DFT results

Calculations on LiUI4 (C2/m, no. 12) with HSE06 yield a calculated least direct gap of 2.06 eV.